Computed values

Task: estimate the optPBE-vdW result for cubic ZrPd$_{3}$ (No. 221).
Answer: lowest zone-centre optic mode frequency (negative when imaginary) 129.1 cm⁻¹

Task: estimate the r²SCAN result for monoclinic BaLaAg$_{2}$ (No. 11).
Answer: La NQCC (absolute value) 30.2 MHz and max. NQR freq. (La) 6.28 MHz

Q: What does HSE give for interstitial H in GaS (P-6m2)?
A: The (-1/+1) defect level above the top of the valence band is 1.30 eV and the (-1/+1) defect level below the bottom of the conduction band is 1.10 eV.

Q: What does r2SCAN+U+rVV10 shifted to the HSE06 gap give for triclinic ordered Rb$_{0.5}$K$_{0.5}$CoBr$_{4}$ (No. 1)?
A: The calculated optical absorption onset relative to E$_{g}$ is 0.03 eV, the threshold energy for direct absorption of 10 per micrometer is 2.37 eV, the α at 589 nm (direct transitions only) is 0.00 per μm and the ideal solar cell efficiency η (thickness L = 0.5 μm, direct absorption) is 19.0 %.

Q: What does r²SCAN give for hexagonal Y$_{5}$Sn$_{3}$ (No. 193)?
A: The interstitial electron count per f.u. is 0.04.

Q: What does r²SCAN give for orthorhombic Fe$_{2}$Ni$_{3}$Rh (No. 65)?
A: The reflectance at a wavelength of 450 nm is 64 %, the reflectance at a wavelength of 550 nm is 65 %, the reflectance at a wavelength of 633 nm is 65 % and the reflectance at a wavelength of 650 nm is 65 %.

Q: What does r2SCAN+rVV10 give for triclinic C$_{15}$H$_{10}$Br$_{2}$ClHgN$_{3}$O (No. 2)?
A: The mean atomic volume is 12 Å³ per atom.

Task: estimate the r2SCAN+rVV10 result for orthorhombic CsFe$_{2}$S$_{3}$ (No. 63).
Answer: mean Cs on-site force constant 29 N/m, mean Fe on-site force constant 191 N/m and mean S on-site force constant 131 N/m